Simulation summary

compound; space group; method; result
Sn2S3Se; No. 46; PET-OMat-S (machine-learned potential); "unit cell volume 603.2 Å³; number of atoms in the cell 24; volume per atom 25.13 Å³"
AlScY6N8; No. 10; PET-OMAD-S (machine-learned potential); "unit cell volume 210.7 Å³; number of atoms in the cell 16"
Ta2Pb2BaO8; No. 160; DFT (LDA); "unit cell volume (hexagonal axes) 618.8 Å³; number of atoms in the cell 39; volume per atom 15.87 Å³"
Nb3CoAl3Ge2; P-62m; MACE-MPA-0 (machine-learned potential); unit cell volume (9 atoms) 138.1 Å³
AgSr2Sb; No. 166; TM; unit-cell volume (hexagonal axes, Z = 3) 362.8 Å³
IrCoGeSi; P21; DFT-PBE; unit cell volume (8 atoms) 104.5 Å³
HfTiO4; P-4m2; SevenNet-l3i5 (machine-learned potential); "cell volume 64.03 Å³; number of atoms in the cell 6"
TiZrBa2S6; No. 225; DFT-PBEsol; "unit cell volume 920.8 Å³; number of formula units Z 4"
AuIr2Lu2YMg3; No. 38; DFT-PBEsol; volume of the unit cell (Z = 2) 360.5 Å³
SbGaSe2Te; No. 12; vdW-DF-C09; conventional cell volume (20 atoms) 524.5 Å³
GaSi7Te2; No. 36; r2SCAN+D4; "conventional cell volume (80 atoms) 1947 Å³; volume per atom 24.34 Å³"
LiHfPtTl; F-43m; r2SCAN+rVV10; "cell volume 273.8 Å³; number of atoms in the cell 16; volume per atom 17.11 Å³"
W2Nb3; No. 139; DFT-PBEsol; cell volume (10 atoms) 166.6 Å³
KGeBi; No. 186; PET-OMat-S (machine-learned potential); "conventional cell volume 214.0 Å³; number of formula units Z 2"
Zr6CsSi6Te4Se2I; No. 63; r2SCAN+rVV10; "conventional cell volume 1916 Å³; number of formula units Z 4; volume per atom 23.95 Å³"
V2NiSe6; No. 12; rVV10; "unit cell volume 370.9 Å³; number of atoms in the cell 18; volume per atom 20.61 Å³"